Formula; Space group; Case; Functional; Remark; Result
ScAlO3(001)/BaMg2P2(10-11); -; -; r²SCAN+rVV10; -; "work of separation 0.99 J/m²; shortest distance across 1.99 Å; interface dipole 0.61 eV"
Sn5O6; P21/c, #14; -; r²SCAN+rVV10 shifted to the HSE06 gap; -; "refractive index at long wavelengths 2.42; electronic permittivity 5.84; refractive index at 589 nm 2.66; birefringence at long wavelengths 0.136; birefringence at 589 nm 0.269; onset of direct absorption at 1 per μm 2.37 eV"
Ba2ZrTiO6; Fm-3m, #225; La_Ba; r²SCAN with HSE06 band edges; further charges may be stable; "unpaired electrons (charge +1) 0.00; unpaired electrons (charge 0) 1"
Zr3TiO8; I-42m, #121; F_O, Wyckoff position 8i (0.21, 0.21, 0.16), at the chemical potential limit that most favours the defect; r²SCAN with HSE06 band edges; further charges may be stable; formation energy with Fermi level in mid gap -0.96 eV
bixbyite yttrium oxide; -; Ta_i migration, +2 charge state, unpaired electrons: 3; HSE06; "If the spin changes on the way, to 1 unpaired electrons, the barrier in r2SCAN could be as low as 2.12 eV; If the spin changes on the way, to 1 unpaired electrons, the barrier in HSE06 could be as low as 2.26 eV"; migration barrier (in all three dimensions) 2.46 eV
AgBi2InS5; Cmc21, #36; Sn_In; DD-RSH-CAM; -; "transition level above valence band (+1/-1) 1.25 eV; transition level below conduction band (+1/-1) 0.79 eV"
InAlTe3; P21/c, #14; -; r²SCAN+rVV10 shifted to the HSE06 gap; -; "refractive index at 589 nm (along b) 3.36; refractive index at 589 nm (at 11° from c) 3.50; refractive index at 589 nm (at 23° from a) 3.88"
LiMgScWN4; Pc, #7; -; r2SCAN; -; "density 5.35 g/cm³; energy above competing phases 32 meV/atom; cohesive energy 5.52 eV/atom"